First-principles data

| compound | symmetry | method | result |
|---|---|---|---|
| B19 MoRh | Pmma | r²SCAN | unit cell volume 57.92 Å³; number of atoms in the cell 4; volume per atom 14.48 Å³ |
| B5 C1 Li1 | P2_12_12_1, #19 | r2SCAN+rVV10 | unit cell volume (Z = 4) 262.9 Å³ |
| S5 Te1 V1 W2 | Cm, #8 | rVV10 | unit cell volume (Z = 2) 359.5 Å³; volume per atom 19.97 Å³ |
| Al4 Co1 Cu2 | Cmmm, #65 | MS0 | unit cell volume 188.0 Å³; number of atoms in the cell 14; volume per atom 13.43 Å³ |
| Ag1 Cu1 F5 | P-1, #2 | r²SCAN | unit cell volume (7 atoms) 99.96 Å³ |
| BaGe7P12 | R-3 | r²SCAN | unit cell volume (hexagonal axes, Z = 3) 1311 Å³; volume per atom 21.85 Å³ |
| Cs1 Mg4 P3 | P4/mmm, #123 | PBEsol | unit cell volume 196.8 Å³; number of formula units Z 1 |
| Hf1 N3 Th1 | Pbam, #55 | r²SCAN | unit cell volume 286.0 Å³; number of formula units Z 4 |
| InGaPAs | R3m | r²SCAN | unit cell volume (hexagonal axes) 582.5 Å³; number of formula units Z 6; volume per atom 24.27 Å³ |
| Cl2 Co2 O4 Sr3 | I4/mmm, #139 | MACE-MPA-0 (machine-learned potential) | unit cell volume 370.0 Å³; number of formula units Z 2 |
| Al2 Ge2 Tb1 | P-3m1, #164 | vdW-DF-cx | unit cell volume 102.4 Å³; number of atoms in the cell 5 |
| Cs3P7 | Cm | r²SCAN | unit cell volume (Z = 2) 712.4 Å³; volume per atom 35.62 Å³ |